Calculated properties

- indium monoselenide (C2/m, no. 12): r2SCAN+rVV10 vibrational free energy (50 K) 22 meV/atom, vibrational free energy (100 K) 15 meV/atom, vibrational free energy (200 K) -13 meV/atom, vibrational free energy (298 K) -51 meV/atom, vibrational free energy (600 K) -214 meV/atom, vibrational free energy (1000 K) -489 meV/atom
- AgAlGeTe4 (I-4, no. 82): r2SCAN+rVV10 vibrational free energy (50 K) 24 meV/atom, vibrational free energy (100 K) 17 meV/atom, vibrational free energy (200 K) -10 meV/atom, vibrational free energy (298 K) -49 meV/atom, vibrational free energy (600 K) -209 meV/atom, vibrational free energy (1000 K) -482 meV/atom
- MnPdTiSe4 (Cm, no. 8): r²SCAN vibrational free energy (50 K) 26 meV/atom, vibrational free energy (100 K) 21 meV/atom, vibrational free energy (298 K) -35 meV/atom, vibrational free energy (600 K) -182 meV/atom, vibrational free energy (1000 K) -436 meV/atom
- orthorhombic cesium sulfate: r²SCAN vibrational free energy (50 K) 70 meV/atom, vibrational free energy (100 K) 64 meV/atom, vibrational free energy (200 K) 45 meV/atom, vibrational free energy (298 K) 17 meV/atom, vibrational free energy (600 K) -101 meV/atom, vibrational free energy (1000 K) -312 meV/atom